DFT results

Task: estimate the r²SCAN result for Y3Zr3NiTe2 (P-62m).
Answer: N_4d(E_F) of Y in states/(eV·Y atom) 0.74, N_4d(E_F) of Zr in states/(eV·Zr atom) 0.87, N_3d(E_F) of Ni in states/(eV·Ni atom) 0.50, N_5s(E_F) of Te in states/(eV·Te atom) 0.003 and N_5p(E_F) of Te in states/(eV·Te atom) 0.031

Q: What does r²SCAN give for MnIrPtGa (I-4m2)?
A: The average Bader volume per Mn atom is 9.6 Å³, the average Bader volume per Ir atom is 18.5 Å³, the average Bader volume per Pt atom is 18.2 Å³ and the average Bader volume per Ga atom is 10.7 Å³.

Q: What does r²SCAN give for Ba3Lu2O7 (I4/mmm)?
A: The volume magnetization μ_0M is 0.12 T and the spin polarization at the Fermi level is -90 %.

Task: estimate the r²SCAN result for the (101) surface of Cr3PdN (P-4m2) (ending in 2 Cr over CrPdN).
Answer: work function Φ 4.08 eV

Q: What does r²SCAN give for NbFe4Ni (F-43m)?
A: The D(E_F) is 0.52 per eV per atom.

Q: What does r²SCAN with HSE06 band edges give for a Va_{N} center in Li2Mg2P3O9N (P2_13) (in equilibrium with the host's decomposition products)?
A: The defect formation enthalpy with the Fermi energy at midgap is 3.34 eV.

Q: What does r²SCAN shifted to the HSE06 gap give for BiMg2RhO6 (R3)?
A: The calculated onset energy in excess of the band gap E_g is 0.22 eV, the E_onset (direct absorption, α = 10/μm) is 1.75 eV, the α at 589 nm (direct transitions only) is 46 per μm and the photovoltaic efficiency limit of a 0.5 μm film from direct optical transitions is 24.6 %.

Task: estimate the r²SCAN+rVV10 result for aluminum fluoride (01-12) on a ferroelectric orthorhombic hafnium oxide (100) substrate.
Answer: work of separation per unit area 1.72 J/m^2, closest atomic contact across the interface 1.83 angstrom and interface dipole 1.82 eV

Q: What does r²SCAN give for NiAl2 (I4/mcm)?
A: The average Bader volume per Ni atom is 22.2 Å³ and the average Bader volume per Al atom is 9.3 Å³.

Task: estimate the HSE06 result for BaAgPuS3 (Cmcm).
Answer: calculated direct band gap 1.83 eV

Q: What does PBEsol give for the (001) face of IrAg2Zn8 (Immm) (11.4 Å slab) (remark: doubtful)?
A: The DOS near E_F (about ±0.2 eV) is 0.334 states/eV per atom.

Task: estimate the r²SCAN result for Zr4RuSi4 (C2/m).
Answer: volume 17.1 A^3/atom

Task: estimate the r²SCAN and r²SCAN+rVV10 result for SrCaTeSe (R3m) (remark: signs depend on the cell's orientation).
Answer: linear electrooptic coefficient r33 (ionic term) 0.38 pm/V, linear electrooptic coefficient r13 (ionic term) 0.13 pm/V, linear electrooptic coefficient r22 (ionic term) 0.06 pm/V and linear electrooptic coefficient r51 (ionic term) 0.08 pm/V

Q: What does r²SCAN give for KCu2VS4 (Ama2) (remark: signs depend on the cell's orientation)?
A: The second-order NLO tensor element d32 is -11.9 pm/V, the second-order NLO tensor element d33 is -10.1 pm/V and the second-order NLO tensor element d31 is 5.95 pm/V.

Task: estimate the r²SCAN+rVV10 result for Rb4Mg3Hg3Te8 (I222).
Answer: formation enthalpy -0.87 eV per atom

Task: estimate the HSE06 result for Ge3(PO4)F3 (P1).
Answer: calculated electronic band gap 5.32 eV

Task: estimate the HSE06 result for CaAlTiN3 (P2_1).
Answer: volume 13.0 A^3/atom

Task: estimate the HSE06 result for the (110) surface of Cs2NaInF6 (Fm-3m) (ending in 2 F over Cs2NaInF2, from the bulk band edges).
Answer: surface ionisation energy 9.81 eV

Task: estimate the r²SCAN result for Cs2PbO3 (Cmcm).
Answer: isochoric specific heat capacity (298 K) 0.256 J g⁻¹ K⁻¹

Q: What does HSE06 give for substitutional Y on the Ti site at the TiSi(101)/Si(001) interface (1.69×10¹⁴ cm⁻²) (remark: another sort of site lies lower; an idealized interface; the same calculation in r2SCAN failed its lab check)?
A: The Schottky barrier height for electrons is 0.52 eV and the p-type Schottky barrier height is 0.64 eV.

Task: estimate the r²SCAN result for YRhPt2Ge2 (P-3m1).
Answer: N_4d(E_F) of Y in states/(eV·Y atom) 0.52, N_4d(E_F) of Rh in states/(eV·Rh atom) 0.57, N_5d(E_F) of Pt in states/(eV·Pt atom) 0.19, N_4s(E_F) of Ge in states/(eV·Ge atom) 0.035 and N_4p(E_F) of Ge in states/(eV·Ge atom) 0.31

Q: What does PBEsol give for Zn3S2Se (Cmc2_1)?
A: The lowest zone-centre optic mode frequency (negative when imaginary) is 61.76 cm-1, the lattice thermal conductivity (κ_xx + κ_yy + κ_zz)/3 at 300 K is 18.41 W/(m·K) and the isotopically pure lattice thermal conductivity κ_pure at 300 K, averaged over x, y and z is 19.52 W/(m·K).

Task: estimate the r²SCAN result for hexagonal MnNiGe (P6_3/mmc).
Answer: slope of ln(magnetic moment) vs. ln(volume) 0.48 and hydrostatic bulk modulus 133 GPa

Task: estimate the r²SCAN result for Y4GaAlO (Cmcm).
Answer: unscreened intraband plasma energy 1.52 eV, smallest principal Drude plasma energy ħω_p 1.37 eV, first (lowest) plasmon energy 3.99 eV, transparency window width above the plasmon energy 0.00 eV, plasmonic figure of merit −ε′/ε″ at 633 nm 0.13 and absorptance averaged over the solar spectrum in the opaque limit 47 %

Q: What does r²SCAN+rVV10 give for C6H17GeN3S3 (P-1)?
A: The elastic stiffness constant C45 is -0.6 GPa, the elastic stiffness constant C46 is 3.5 GPa and the elastic stiffness constant C56 is -4.0 GPa.

Q: What does r²SCAN give for Nb5VSb2 (P-4m2)?
A: The unscreened intraband plasma energy is 2.25 eV, the smallest principal Drude plasma energy ħω_p is 2.14 eV, the first (lowest) plasmon energy is 20.10 eV, the absorptance averaged over the solar spectrum in the opaque limit is 39 %, the visible light transmittance of a 10 nm film is 15 % and the hyperbolic spectral bandwidth Δ(ħω) is 0.00 eV.

Task: estimate the r²SCAN result for KTaS5 (P2_1/c).
Answer: elastic stiffness constant C46 -3.2 GPa

Task: estimate the HSE06 result for NiNbTe (P3m1) (remark: doubtful: it includes the strain energy of another functional's geometry).
Answer: formation enthalpy 0.06 eV per atom

Task: estimate the r²SCAN result for barium orthogermanate (Pna2_1).
Answer: electron band mass 0.44 m_0

Q: What does r²SCAN give for MgHf8 (I4/mmm)?
A: The small-sphere absorption in water over the 400–700 nm range is 17 μm²/μm³ and the small-sphere absorption in water over the 700–1350 nm range is 4.6 μm²/μm³.

Q: What does r²SCAN+rVV10 give for Y6ZnTe3S2 (C2/m)?
A: The bulk modulus B is 71 GPa.

Task: estimate the r²SCAN result for Rb2BaP4O12 (I-4).
Answer: modulus of rigidity 18.8 GPa, elastic modulus (E) 44.5 GPa, Poisson's ratio (μ) 0.18, crystal density 3.26 g/cm³, hydrostatic bulk modulus 23.1 GPa and elastic anisotropy (universal index) 0.12